1. ordered CaSe0.5S0.5 (space group P4/nmm, no. 129), n-type conduction: HSE06 + SOC Seebeck coefficient at room temperature and a carrier concentration of 1e+18 cm⁻³ -493 μV K⁻¹, Seebeck coefficient at room temperature and a carrier concentration of 1e+19 cm⁻³ -297 μV K⁻¹, Seebeck coefficient at room temperature and a carrier concentration of 1e+20 cm⁻³ -122 μV K⁻¹, Seebeck coefficient at room temperature and a carrier concentration of 1e+21 cm⁻³ -31 μV K⁻¹